First-principles data

rhombohedral La7FeBr12 [R-3, No. 148] by r2SCAN+rVV10 → formation enthalpy -1.84 eV/atom
Y4Ru3In [P4/mmm] by r2SCAN meta-GGA → formation enthalpy -0.37 eV/atom
MgScZr2N [P4/mmm] by DFT (PBEsol) → formation enthalpy -0.84 eV/atom
monoclinic Rb2KHg3F12 [C2/m, No. 12] by r2SCAN meta-GGA → formation enthalpy -1.90 eV/atom
monoclinic InGa2AlO6 [C2/c, No. 15] by r2SCAN meta-GGA → formation enthalpy -2.30 eV/atom
orthorhombic PtGa3 [Cmcm, No. 63] by r2SCAN meta-GGA → formation enthalpy -0.45 eV/atom
hexagonal Na2CdSn [P63/mmc, No. 194] by r2SCAN meta-GGA → formation enthalpy -0.28 eV/atom
tetragonal rubidium tetraperoxoniobate [I-42m, No. 121] by r2SCAN+rVV10 → formation enthalpy -1.58 eV/atom
tetragonal Mo5Ag2 [I4/mmm, No. 139] by PET-OMat-S (machine-learned potential) → formation enthalpy 0.27 eV/atom
monoclinic AgHfVO5 [C2/c, No. 15] by r2SCAN meta-GGA (remark: doubtful: it relaxed to a cell whose proportions differ from the given one's by over 8%) → formation enthalpy -2.55 eV/atom
hexagonal TlLuTe2 [P63/mmc, No. 194] by MACE-MPA-0 (machine-learned potential) → formation enthalpy -1.04 eV/atom
tetragonal HgAl2O4 [P-42m, No. 111] by MS-PBEl → formation enthalpy -2.07 eV/atom
3R-zirconium(II) chloride [R3m, No. 160] by r2SCAN+rVV10 → formation enthalpy -2.04 eV/atom; vs experiment: ZrCl2 (phase not stated): formation enthalpy = -502 kJ/mol, or -1.734 eV/atom (298.15 K)
tetragonal NiGeF7 [I4/m, No. 87] by r2SCAN+U+rVV10 → formation enthalpy -2.19 eV/atom
monoclinic Sc2InYN4 [Cm, No. 8] by mBEEF (remark: doubtful: it includes the strain energy of another functional's geometry) → formation enthalpy -1.44 eV/atom
beta-Nb2C [P-31m] by DFT-LDA → formation enthalpy -0.57 eV/atom; vs experiment: Nb2C (phase not stated): formation enthalpy = -45.4 kcal/mol (298 K)
monoclinic LaBiSbO6 [P21/c, No. 14] by r2SCAN+rVV10 → formation enthalpy -2.14 eV/atom
orthorhombic Gd3Si2O8Br [Ima2, No. 46] by r2SCAN meta-GGA → formation enthalpy -3.39 eV/atom
BaCuZn4 [C2/m] by r2SCAN meta-GGA → formation enthalpy -0.15 eV/atom
KDy(C2O4)(SO4)·H2O [P21/c] by r2SCAN+rVV10 → formation enthalpy -1.94 eV/atom
tetragonal Rb2ZrBrCl5 [I4mm, No. 107] by MS1 → formation enthalpy -2.05 eV/atom
hexagonal Y3Mg3PtCuZn [P-6, No. 174] by r2SCAN meta-GGA → formation enthalpy -0.52 eV/atom
orthorhombic La2Cu3In [Fmmm, No. 69] by r2SCAN meta-GGA → formation enthalpy -0.24 eV/atom
tetragonal ScHfIrGa [P4mm, No. 99] by r2SCAN meta-GGA → formation enthalpy -0.78 eV/atom
monoclinic P2Te2O9 [Cc, No. 9] by r2SCAN meta-GGA → formation enthalpy -1.75 eV/atom; vs experiment: formation enthalpy = -2264.4 kJ/mol (298 K)
tetragonal Ba2GeSiP4 [P42/nnm, No. 134] by r2SCAN meta-GGA → formation enthalpy -0.55 eV/atom
orthorhombic Y3CuGe2 [Pnma, No. 62] by r2SCAN meta-GGA → formation enthalpy -0.82 eV/atom
monoclinic Cd2Sn2As3P [C2, No. 5] by HSE06+D3 → formation enthalpy -0.13 eV/atom
monoclinic Sr2(O2)F2 [C2/m, No. 12] by HSE06+D3 → formation enthalpy -3.10 eV/atom
orthorhombic MnFeCoNi [Pmmm, No. 47] by WC (remark: doubtful: it includes the strain energy of another functional's geometry) → formation enthalpy 0.01 eV/atom
tetragonal Cd5SSe2Te2 [I4mm, No. 107] by HSE06 hybrid DFT (remark: doubtful: it includes the strain energy of another functional's geometry) → formation enthalpy -0.49 eV/atom
orthorhombic RbC [Immm, No. 71] by WC → formation enthalpy 0.29 eV/atom